Simulation summary

DFT (PBEsol) gives orthorhombic ordered Mg0.4Cd0.6S in Imm2 a highest zone-center phonon frequency of the computed cell of 350.4 1/cm.

HSE06 hybrid DFT gives LiSrCuCl6 in P312 a highest zone-center phonon frequency of the computed cell of 275.4 1/cm and a max. atomic spin moment ms of 0.854 μB.

r2SCAN meta-GGA gives Ca3SiO in Pm-3m a highest zone-center phonon frequency of the computed cell of 400.0 1/cm.

DFT (PBEsol) predicts that Rh has a highest zone-center phonon frequency of the computed cell of 237.9 1/cm, a ν_VRH of 0.255, a polycrystalline P-wave velocity of 6.478 km s⁻¹, a transverse sound velocity vt of the polycrystalline aggregate of 3.717 km s⁻¹ and a Debye temperature derived from elastic moduli of 515.8 K. As measured, it has a Poisson's ratio of 0.26 (fcc, 293 K), a longitudinal speed of sound of 6190 m/s, a transverse speed of sound of 3465 m/s (polycrystal, 293 K) and a Debye temperature of 480 K (low-temperature value).

PET-MAD-S 1.6 (machine-learned potential) predicts that orthorhombic HfTa2C2 in Immm has a highest zone-center phonon frequency of the computed cell of 690.9 1/cm.

r2SCAN meta-GGA predicts that monoclinic Ag2Al2STe2Se in C2 has a highest zone-center phonon frequency of the computed cell of 402.1 1/cm and a mixing enthalpy with respect to C2 Ag2Al2STe3 and C2 Ag2Al2SSe3 of 9.653 meV per atom.

HSE06 hybrid DFT predicts that InAl3AsPSb2 in Cm has a highest zone-center phonon frequency of the computed cell of 381.5 1/cm and a mixing enthalpy with respect to Cm InAl3As2Sb2 and Cm InAl3P2Sb2 of 6.386 meV per atom.

r2SCAN meta-GGA gives HgMg2S2Se in R3m a highest zone-center phonon frequency of the computed cell of 340.5 1/cm.

DFT (PBEsol) gives cubic ordered Mg0.75Cd0.25Te in P-43m a highest zone-center phonon frequency of the computed cell of 266.4 1/cm and a mixing enthalpy with respect to F-43m CdTe and F-43m MgTe of 2.036 meV per atom.

DFT (PBEsol) predicts that rock-salt SrS in Fm-3m has a highest zone-center phonon frequency of the computed cell of 217.4 1/cm.

r2SCAN meta-GGA predicts that TaV3Pt4Al4 in P-43m has a highest zone-center phonon frequency of the computed cell of 350.0 1/cm and a mixing enthalpy with respect to F-43m TaPtAl and F-43m VPtAl of 11.03 meV per atom.

PET-MAD-S 1.6 (machine-learned potential) gives monoclinic ordered Sn0.5Ge0.5Te in Pm a highest zone-center phonon frequency of the computed cell of 139.2 1/cm and a mixing enthalpy with respect to R3m GeTe and R3m SnTe of 18.96 meV per atom.

HSE06 hybrid DFT predicts that rhombohedral Rh4Bi4SeS3 in R3 has a highest zone-center phonon frequency of the computed cell of 319.2 1/cm and a mixing enthalpy with respect to P213 RhBiSe and P213 RhBiS of 6.892 meV per atom.

HSE06+D3 predicts that monoclinic YHTeSe in Pm has a highest zone-center phonon frequency of the computed cell of 2405 1/cm and a mixing enthalpy with respect to P21/m YHSe2 and P21/m YHTe2 of 23.68 meV per atom.

HSE06 hybrid DFT predicts that monoclinic BiSbNb2O8 in Cm has a highest zone-center phonon frequency of the computed cell of 911.4 1/cm.

BEEF-vdW predicts that monoclinic CdHgSTe in Pm has a highest zone-center phonon frequency of the computed cell of 234.9 1/cm.

r2SCAN meta-GGA predicts that 2H-CuAlO2 in P63/mmc has a highest zone-center phonon frequency of the computed cell of 863.8 1/cm.

MACE-MPA-0+D3(BJ) (machine-learned potential) predicts that monoclinic ordered Si0.5Ge0.5O2 in Cm has a highest zone-center phonon frequency of the computed cell of 1042 1/cm.

DFT (PBEsol) predicts that monoclinic Sn3SeTeS in C2 has a highest zone-center phonon frequency of the computed cell of 166.4 1/cm.

DFT (PBEsol) predicts that cubic ordered Zn0.25Hg0.75Se in P-43m has a highest zone-center phonon frequency of the computed cell of 196.1 1/cm and a mixing enthalpy with respect to F-43m ZnSe and F-43m HgSe of 10.93 meV per atom.

HSE06 hybrid DFT gives cubic Ni2SnO4 in Fd-3m (remark: not the ground state) a highest zone-center phonon frequency of the computed cell of 717.6 1/cm and a max. atomic spin moment ms of 1.742 μB.

r2SCAN meta-GGA predicts that rhombohedral CdTe in R3m has a highest zone-center phonon frequency of the computed cell of 150.1 1/cm.

r2SCAN meta-GGA gives monoclinic NaIrSeS in Cm a highest zone-center phonon frequency of the computed cell of 313.1 1/cm and a mixing enthalpy with respect to R-3m NaIrS2 and R-3m NaIrSe2 of 9.708 meV per atom.

DFT (PBEsol) gives triclinic Si3GeN4O2 in P1 a highest zone-center phonon frequency of the computed cell of 982.1 1/cm and a mixing enthalpy with respect to Cc Ge2N2O and Cc Si2N2O of 4.942 meV per atom.